Calculated properties

- AuIrO2 (#194): DFT-HSE06 mean atomic volume 13.0 Å³/atom
- Hg3Se2Te (P3m1): Stillinger-Weber (force field) mean atomic volume 29.9 Å³/atom
- Ti3Co2Cu2 (#139), at 6 GPa: DFT-PBEsol mean atomic volume 12.4 Å³/atom
- K5TlCl6 (#12): r2SCAN+rVV10 mean atomic volume 30.6 Å³/atom
- Ba3Ir4Sn4 (I-43m): DFT-r2SCAN mean atomic volume 25.5 Å³/atom
- SrPt2PbGe (#129): PET-OMAD-S (machine-learned potential) mean atomic volume 21.7 Å³/atom
- Ba3Ag2Sn4 (#12): DFT-r2SCAN mean atomic volume 33.9 Å³/atom
- K2Ce2CoO6 (#12): r2SCAN+U mean atomic volume 17.4 Å³/atom
- Ga6As5N (#157): r2SCAN+rVV10 mean atomic volume 20.2 Å³/atom
- W2MnSe4Te2 (#156): r2SCAN+rVV10 (remark: not the ground state) mean atomic volume 22.9 Å³/atom
- Zn2HgS2Te (I-4m2): DFT-PBEsol mean atomic volume 24.0 Å³/atom
- Zr3RuAl3Sn2 (P-62m): MACE-MPA-0 (machine-learned potential) mean atomic volume 19.6 Å³/atom